When LiCoPdO4 (Imma, no. 74) is calculated with r²SCAN+U shifted to the HSE06 gap, the E_onset (direct absorption, α = 1/μm) is 2.88 eV, the computed offset of the absorption onset above the band gap is 0.09 eV, the E_onset (direct absorption, α = 10/μm) is 3.18 eV, the α_dir(589 nm) is 0.00 per μm and the ideal PCE at 0.5 μm absorber thickness (direct transitions only) is 5.9 %. We ran r²SCAN+U on Li4MnHfO6 (C2, no. 5) and found that its electron m* at 7° relative to [101] is 1.2 m_0, its electron effective mass m_e* along the b direction is 3.3 m_0 and its electron m* at 7° relative to [10−1] is 16 m_0.